crystal; symmetry; system; functional; remark; result
tetragonal La2Cd2SbPO2; P4mm; -; r²SCAN+SOC; -; "valence spin splitting 0.00 meV; valence spin splitting coefficient α 0.11 eV Å; conduction spin splitting 0.00 meV; conduction spin splitting coefficient α 0.12 eV Å"
beta-lithium orthophosphate; -; S on the O site, Wyck. 4b, frac. coords. 0.21 0.69 0.4; r²SCAN with HSE06 band edges; -; emission width at 300 K (electron capture at charge +1) 0.76 eV
monoclinic La6Sb3Se2S; C2/m; +3% strain along [010], no Poisson relaxation; PBEsol; -; "density of states within about 0.4 eV of the Fermi level 0.483 states/eV per atom; energy relative to the unstrained cell 12.52 meV/atom; uniaxial stress, positive in tension 4.140 GPa"
orthorhombic Ba3In4Sn4; Immm; -; r²SCAN; -; states at the Fermi level 0.34 per eV per atom
V4Mn3Ni; Pmmm; -; r²SCAN; -; "field gradient Vzz (Ni) -0.92 ×10²¹ V/m²; field gradient's asymmetry (Ni) 0.11; quadrupole coupling size (Ni) 3.60 MHz; highest NQR line (Ni) 1.80 MHz"
triclinic Hf2ON2; P1; -; r²SCAN; -; "calculated least direct gap 2.69 eV; calculated band gap with spin-orbit coupling 2.65 eV"
orthorhombic ordered Mg1.5Zn1.5Au; Cmcm; -; r²SCAN; -; "plasma frequency 5.75 eV; rms Fermi velocity 8.35 ×10⁵ m/s; resistivity times mean free path 13.9 ×10⁻¹⁶ Ω m²; lowest plasma frequency 5.39 eV; highest plasma frequency 6.38 eV; resistivity times mean free path along best axis 12.4 ×10⁻¹⁶ Ω m²"
CaNb2O3(PO4)2; C2/c; -; r²SCAN; -; static dielectric constant 22
orthorhombic Sr2PbS3; Immm; -; HSE06; -; "density 4.867 g/cm³; mean distance to the nearest neighbour 3.001 Å; lattice constant a 4.256 Å; lattice constant b 6.001 Å; lattice constant c 12.79 Å; mean distance from the Pb site to its 6 nearest neighbours 3.014 Å"
crystalline W3ScN4/amorphous HfO2 gate stack, with 7 O/nm² at the interface; -; -; r²SCAN; a learned potential made the glass; work function of the parted electrode 5.097 eV
Zr7Pt3; P63mc; -; r²SCAN; -; "width of hyperbolic range 0.00 eV; mean interband ε2 from 800 to 2500 nm 52"
ZrSe3(001) on top of tetragonal BaTiO3(100), coincidence cell 2; -; -; r²SCAN+rVV10; -; "work of separation 0.479 J/m²; shortest distance across 3.39 Å"
trigonal NiNb3F18; P321; -; r²SCAN+rVV10; -; volume 13 Å³ per atom
VN(100) on top of c-BN(100); -; -; r²SCAN+rVV10; -; "shortest distance across 1.51 Å; interface dipole -0.94 eV"
orthorhombic CsOH (caesium hydroxide); Pnma; holes; r²SCAN+SOC; -; "highest power factor over relaxation time (300 K) 33 ×10¹⁰ W/(m K² s); highest power factor over relaxation time (600 K) 42 ×10¹⁰ W/(m K² s); highest power factor over relaxation time (900 K) 41 ×10¹⁰ W/(m K² s)"
rhombohedral ordered Cd0.2Zn0.8Se; R3m; -; r²SCAN; without LO-TO splitting; highest zone-center phonon 240 cm⁻¹
rhombohedral La3Pt8In; R3m; -; r²SCAN; -; "field gradient Vzz (In) -3.88 ×10²¹ V/m²; field gradient's asymmetry (In) 0.00; quadrupole coupling size (In) 72.5 MHz; highest NQR line (In) 12.1 MHz"
cubic IrPTe; P213; -; r²SCAN+SOC; The undoped crystal's own electrons and holes change the coefficient by 10 μV/K or more up to 10¹⁸ per cm³ at 900 K, and the second set's often at heavier doping and lower temperature too. Those values hang on the gap, and on giving electrons and holes the same relaxation time. r2SCAN usually makes a gap too narrow. HSE06 gives these bands a gap of 1.45 eV; "undoped Seebeck coefficient with scattering by density of states (600 K) -246 μV/K; undoped Seebeck coefficient with scattering by density of states (900 K) -235 μV/K"
hexagonal CaZn2; P6/mmm; -; r²SCAN; -; "unscreened plasma energy of free electrons 6.58 eV; lowest plasmon 10.97 eV; plasmonic quality −ε1/ε2 at 633 nm 2.2; sunlight absorbed by an opaque piece 23 %; daylight through a 10 nm film 48 %; width of hyperbolic range 0.00 eV"
Ag3VO4; C2/c; (10-1) surface; r²SCAN; -; surface energy 0.5 J/m²
monoclinic C2H9Cl2N5; P21/c; -; r²SCAN+rVV10 shifted to the HSE06 gap; -; "refractive index at long wavelengths 1.71; electronic permittivity 2.92; refractive index at 589 nm 1.74; birefringence at long wavelengths 0.181; birefringence at 589 nm 0.195; Abbe number 38"
tetragonal Ni8Sb; I4/mmm; -; r²SCAN; -; "electrons per atom (filled shells, Ni 3d) 8.9; band centre from the Fermi level (filled shells, Ni 3d) -2.13 eV; electrons per atom (filled shells, Sb 5s) 1.6; band centre from the Fermi level (filled shells, Sb 5s) -11.17 eV; electrons per atom (filled shells, Sb 5p) 3.6; band centre from the Fermi level (filled shells, Sb 5p) -5.53 eV"
trigonal SrNbTeO6; P-31c; -; r²SCAN; -; magnetic moment 0.0 μB per atom
hexagonal Cs2Mo3As3; P-6m2; -; r²SCAN+rVV10; -; "mean Bader basin volume (Cs) 39.5 Å³; mean Bader basin volume (Mo) 15.4 Å³; mean Bader basin volume (As) 32.3 Å³"